DFT results

When Mg6SbPN2 (#123) is calculated with r2SCAN, the cell volume V (Z = 1) is 153.5 Å³ and the volume per atom is 15.35 Å³.
We ran PBEsol on SrAu2Sn2 (#129) and found that its cell volume V (10 atoms) is 245.6 Å³.